{"formula": "MoAs2", "sg": "C2/m, No. 12", "case": "uniaxially strained by +4.5% along [001]", "xc": "DFT-LDA", "minimum optical phonon frequency ω_min at the Γ point (imaginary modes negative) [cm⁻¹]": 129.4}
{"formula": "HfCo2Cu", "sg": "P4/mmm", "case": "on the lattice of HfRh2Cu", "xc": "optPBE-vdW", "minimum optical phonon frequency ω_min at the Γ point (imaginary modes negative) [cm⁻¹]": 102.4}